First-principles data

FrAuH3 (space group I4/mmm) by DFT-r2SCAN -> energy above the convex hull 0.0 meV/atom, density 7.07 g cm⁻³, formation energy per atom including spin-orbit coupling -0.241 eV atom⁻¹